[r2SCAN meta-GGA] Sc₆NiRu (space group I4/mmm): plasma frequency = 2.36 eV, Fermi-surface rms average of vF = 2.59 ×10⁵ m/s, electrical resistivity times electron MFP = 24.7 ×10⁻¹⁶ Ω m², smallest principal plasma frequency = 2.08 eV, largest intraband plasma frequency = 2.49 eV, product of resistivity and electron mean free path along the most favourable axis = 22.7 ×10⁻¹⁶ Ω m²
[r2SCAN meta-GGA] La₃IrGa₃Si₂ (space group P6̄2m): plasma frequency = 2.62 eV, Fermi-surface rms average of vF = 4.62 ×10⁵ m/s, electrical resistivity times electron MFP = 34.0 ×10⁻¹⁶ Ω m², smallest principal plasma frequency = 2.29 eV, largest intraband plasma frequency = 3.16 eV, product of resistivity and electron mean free path along the most favourable axis = 21.3 ×10⁻¹⁶ Ω m²